Calculated properties

r²SCAN run on monoclinic Bi2Rh finished: solar-weighted absorptance of a planar surface = 42 %, plasmonic quality factor −ε_1/ε_2 at 250 nm = 0.73, power reflection coefficient at 250 nm = 57 %, visible light transmission (VLT) at 10 nm film thickness = 14 %, polarization contrast in reflectance at 250 nm = 4 points
HSE03 run on Bi2MnTe4, isolated sheet, two monolayers stacked with a 180° twist, tellurium above tellurium finished: largest atomic spin magnetic moment = 4.433 μ_B
r²SCAN+rVV10 run on phenakite-type BeLi2F4 (remark: without LO-TO splitting) finished: maximum zone-center phonon frequency (no LO-TO splitting) = 882 cm⁻¹
r²SCAN+rVV10 run on VCuRb2S4 (space group Fddd) finished: B_0 = 25 GPa